[GAM] KIrSe2 (R-3m): lowest optical phonon frequency at Γ (imaginary shown as negative) = 89.03 1/cm
[r²SCAN+rVV10] ZrSnSeS3 (Pmn21): K_0 = 34 GPa
[r²SCAN] Ti5NiGa4 (P4/mmm): average volume per atom = 15.0 Å3/atom
[r²SCAN] Cr2CoPt9 (P4/mmm): density of electronic states at ε_F = 1.06 per eV per atom
[HSE06] Hf3Zr3CN3 (Cm): density of states N(E) averaged over approximately E_F ± 0.4 eV = 0.370 states/eV per atom
[r²SCAN+rVV10] Tl2PbHfS4 (C2/c): E_hull = 0.0 meV per atom, energy of cohesion = 4.41 eV per atom, density = 7.59 g cm⁻³, ΔH_f (incl. SOC) = -0.987 eV per atom
[r²SCAN] LaPdAg (Pnma): volume-normalised absorption cross-section of a small spherical particle in water over 400–700 nm = 19 μm²/μm³, volume-normalised absorption cross-section of a small spherical particle in water over 700–1350 nm = 7.2 μm²/μm³
[r²SCAN] Rb2KRuO4 (C2): net magnetization = 0.00 μB per atom
[r²SCAN] CuCr4SnSe8 (F-43m): shortest Cu–Se bond length = 2.47 Å, shortest Cr–Se bond length = 2.53 Å, shortest Sn–Se bond length = 2.62 Å
[r²SCAN] Zr3AgN (Pm-3m): mean Bader charge on zirconium atoms = 1.34 e, mean Bader charge on silver atoms = -1.90 e, mean Bader charge on nitrogen atoms = -2.13 e
[r²SCAN+rVV10 with HSE06 band edges] F-43m LiZnN(110) on R-3m SrZrN2(10-14), fit 2: valence-band offset (LiZnN minus SrZrN2) = 0.284 eV, conduction-band offset (LiZnN minus SrZrN2) = 1.04 eV
[r²SCAN] amorphous TiO2, Ge on Ti's site, mean over sites (remark: the same calculation in HSE06 failed its lab check; a learned potential made the glass): transition level ε(+1/0) measured from the VBM = 0.43 eV, transition level ε(0/-1) measured from the VBM = 2.88 eV, transition level ε(-1/-2) measured from the VBM = 3.20 eV
[r²SCAN+U] MgFeCrO4 (P4122): heat of formation = -2.37 eV per atom
[r²SCAN] Zr4RhZn (I422): density of electronic states at ε_F = 0.91 per eV per atom
[r²SCAN] Hf2Ti3Zn3 (Pmmm): elastic constant C11 = 155 GPa, elastic constant C12 = 69.6 GPa, elastic constant C13 = 94.6 GPa, elastic constant C22 = 150 GPa, elastic constant C23 = 88.3 GPa, elastic constant C33 = 149 GPa
[HSE06] BiTa7O19 (P-6c2), O 1s level: electron binding energy with the valence band edge E_v taken as zero = 526.76 eV
[r²SCAN+rVV10] ZnSiSb2 (I-42d), self-trapped hole (STH) (remark: no self-trapped carrier was found): E_ST = 0.00 eV
[r²SCAN] HfCoRhGa (F-43m): elastic constant C11 = 258 GPa, elastic constant C12 = 149 GPa, elastic constant C44 = 93.4 GPa
[HSE06+D3] thiourea (CH4N2S) (Pnma), P = 1.5 GPa: computed energy band gap = 4.40 eV
[r²SCAN+rVV10] Al(100) (Fm-3m) grown on TaAs(103) (I41md): work of separation W_sep = 1.73 J m⁻², minimum interfacial distance = 2.50 Å, contact potential difference = -0.510 eV
[r²SCAN] Sn3Ge3Se5Te (P4mm), (001) biaxial strain, ε = +0.8%: average volume per atom = 26.6 Å3/atom
[MACE-MPA-0 (machine-learned potential)] tetragonal Cu3AsS4, uniaxial [100] strain of +3%: lowest optical phonon frequency at Γ (imaginary shown as negative) = 76.84 1/cm
[r²SCAN+rVV10] C3H4Cl2CuN2S (P21/c): elastic constant C46 = -1.7 GPa
[r²SCAN] Ca2Pt3InSi4 (P-4m2): n(Si 3p) per atom summed over filled states = 3.1, E_F-referenced center of mass of the occupied Si 3p partial DOS = -3.74 eV
[r²SCAN+D3(BJ)] Be2TeSe (Cmmm): static dielectric constant = 7.7
[r²SCAN + spin-orbit coupling] BiPdSbO6 (P-31c) (remark: The undoped crystal's own electrons and holes change the coefficient by 10 μV/K or more up to 10¹⁸ per cm³ at 900 K, and the second set's often at heavier doping and lower temperature too. Those values hang on the gap, and on giving electrons and holes the same relaxation time. r2SCAN usually makes a gap too narrow. HSE06 gives these bands a gap of 2.10 eV): S_a (undoped, 900 K) = -85 μV/K, Seebeck coefficient S_c of the undoped material at 900 K = -76 μV/K
[r²SCAN+rVV10] a-Zr28.4Ba9.5O54.1N8.1 (remark: a learned potential made the glass): specific heat capacity in the harmonic approximation at 500 K = 0.465 J/(g K), specific heat capacity in the harmonic approximation at 600 K = 0.479 J/(g K)
[r²SCAN] LaP3O9 (Cc): m*_DOS (electrons) = 43 m_e, effective density of states in the conduction band at 300 K = 7.1e+21 cm⁻³, energy separation between the two lowest conduction bands = 0.00 eV, effective mass (holes) = 11 m_e, density of states effective mass of holes = 12 m_e, valence band effective density of states N_v at 300 K = 1e+21 cm⁻³
[r²SCAN] double perovskite Sr2NdTaO6: elastic constant C44 = 70.4 GPa, elastic constant C55 = 60.0 GPa, elastic constant C66 = 82.1 GPa, elastic constant C15 = -2.1 GPa, elastic constant C25 = 12.2 GPa, elastic constant C35 = -13.6 GPa
[r²SCAN+rVV10, with independent particles] La10Sn4O3 (I4/mmm): imaginary refractive index k of the film at 193 nm = 1.87, n_film(193 nm) = 1.00
[r²SCAN+rVV10 with HSE06 band edges] gallium selenide (GaSe) (P-6m2), Sb dopant on a Se site, Wyckoff position 2i (2/3, 1/3, 0.15): no. of unpaired electrons for defect charge 0 = 1, no. of unpaired electrons for defect charge -1 = 0.00
[r²SCAN] Mg2NiZn3 (R-3m): ρ × λ (worst axis) = 14.9 ×10⁻¹⁶ Ω m²